| Compound | Space group | Functional | Result |
|---|---|---|---|
| Nb2GaC MAX phase | - | PBE | unit cell volume 116.3 Å³; number of atoms in the cell 8 |
| Mn6Al2O | P-3m1 | PBEsol | cell volume 99.48 Å³; number of formula units Z 1 |